DFT results

We ran r2SCAN on Pb3Zn2Te5 in R-3m and found that its unit cell volume (hexagonal axes) is 900.0 Å³ and its number of formula units Z is 3. We ran PBEsol on Al2 Cd2 O5 in Ima2 and found that its volume of the conventional unit cell (36 atoms) is 398.0 Å³. When wurtzite InP in P6_3mc is calculated with rSCAN, the volume of the unit cell is 102.3 Å³ and the number of formula units Z is 2. We ran r2SCAN on Mn1 Sb4 Ti1 in I422 and found that its conventional cell volume is 261.5 Å³ and its number of formula units Z is 2. When Ag1 Cd1 Cu1 Si1 Te4 in I-4 is calculated with r²SCAN+rVV10, the volume of the unit cell is 466.7 Å³ and the number of formula units Z is 2. We ran r²SCAN+SOC on LuZrZnCd in I4/mmm and found that its cell volume is 338.4 Å³ and its number of formula units Z is 4. We ran r²SCAN+rVV10 on NaAu(CN3S2)2·3H2O in P-1 and found that its volume of the unit cell (Z = 2) is 601.7 Å³. We ran PBE on B1 C8 Ce1 in C2/m and found that its volume of the conventional unit cell (40 atoms) is 453.6 Å³. We ran r2SCAN on R-Nb2O5 in C2/m and found that its unit cell volume is 196.3 Å³ and its number of formula units Z is 2. We ran SevenNet-0 (machine-learned potential) on quartz-type GaPO4 and found that its cell volume (18 atoms) is 246.0 Å³. When Al10 Mg1 O16 in R3m is calculated with r2SCAN, the cell volume V (hexagonal axes, 81 atoms) is 752.5 Å³. When Co1 Ni2 Si4 W2 in Imm2 is calculated with vdW-DF2, the unit cell volume (18 atoms) is 274.8 Å³. We ran r2SCAN on ScTi4C4O in I4/mmm and found that its cell volume (Z = 2) is 208.2 Å³. When C1 Ti2 in P4_2/mnm is calculated with r2SCAN, the unit cell volume (Z = 2) is 78.84 Å³ and the volume per atom is 13.14 Å³. We ran HSE06 on N3 W1 Y1 in C2/c and found that its volume of the unit cell is 609.6 Å³, its number of atoms in the cell is 40 and its volume per atom is 15.24 Å³. We ran LDA on Al2 C1 Hf2 in R-3m and found that its cell volume V (hexagonal axes) is 255.9 Å³ and its number of atoms in the cell is 15. When Sn2ZrTiO6 in P4mm is calculated with SevenNet-l3i5 (machine-learned potential), the unit cell volume is 144.3 Å³ and the number of formula units Z is 1. When C3 La2 Mo2 in C2/m is calculated with PBEsol, the unit cell volume is 224.0 Å³ and the number of formula units Z is 2. When Cl1 F1 N2 Th2 in R-3m is calculated with r²SCAN+rVV10, the volume of the unit cell (hexagonal axes, 36 atoms) is 676.8 Å³. When H1 O2 Sc1 in Pa-3 is calculated with LAK, the unit cell volume is 144.2 Å³, the number of atoms in the cell is 16 and the volume per atom is 9.011 Å³. When wurtzite GaN in P6_3mc is calculated with rVV10, the cell volume V is 47.70 Å³, the number of atoms in the cell is 4 and the volume per atom is 11.93 Å³. We ran HSE12s on Cu3 Pt5 in Cmmm and found that its conventional cell volume (16 atoms) is 224.8 Å³ and its volume per atom is 14.05 Å³. We ran r2SCAN on FePd6In in P4/mmm and found that its unit cell volume is 121.6 Å³, its number of atoms in the cell is 8 and its volume per atom is 15.20 Å³. We ran vdW-DF2 on Al2 Ga1 N1 P2 in Imm2 and found that its cell volume V is 216.4 Å³ and its number of atoms in the cell is 12. We ran MACE-MPA-0 (machine-learned potential) on In1 Nb1 O4 in C2 and found that its cell volume is 608.2 Å³, its number of formula units Z is 8 and its volume per atom is 12.67 Å³. When Pd3 Sc2 Y1 in P4/mmm is calculated with r2SCAN, the conventional cell volume (Z = 1) is 114.1 Å³. We ran r2SCAN on Th3AsN3 in R-3 and found that its cell volume V (hexagonal axes, Z = 6) is 914.3 Å³. We ran HSE06 on B1 BaS and found that its cell volume is 263.3 Å³, its number of formula units Z is 4 and its volume per atom is 32.91 Å³. When RuIr2NbO8 in Cmm2 is calculated with CHGNet 0.3.0 (machine-learned potential), the unit cell volume is 271.1 Å³ and the number of formula units Z is 2. When SrYIr4 in F-43m is calculated with PBEsol+U, the unit cell volume (24 atoms) is 433.3 Å³. When Ag2 B1 Ga1 S1 Se3 in P1 is calculated with PBEsol, the unit-cell volume (8 atoms) is 163.1 Å³. When Al4 Ir1 Ni2 Pt1 in Pmm2 is calculated with LDA, the unit cell volume (Z = 1) is 100.5 Å³.